Simulation summary

We ran DFT-r2SCAN on Bi$_{15}$YO$_{24}$ (Pm, no. 6) and found that its distance to the convex hull is 34 meV atom⁻¹, its E$_{coh}$ per atom is 4.08 eV/atom, its crystal density is 8.78 g/cm³ and its E$_{form}$ (SOC) is -1.256 eV/atom.